Computed values

Within DFT-r2SCAN, Ca₂Ga₃Al₅ intermetallic (Ibam, No. 72) is found to have a ρ_calc of 3.48 g/cm³. Within r²SCAN+rVV10, Ag2NpBr5 (P1) is found to have a cell volume per atom of 29.5 Å³/atom.